[r2SCAN+U] Y2MgCrO6 [P-1, No. 2]: elastic shear modulus = 79.1 GPa, modulus of elasticity = 205 GPa, Poisson coefficient = 0.29, theoretical density = 5.29 g/cm3, hydrostatic bulk modulus = 161 GPa, Ranganathan–Ostoja-Starzewski anisotropy index = 0.72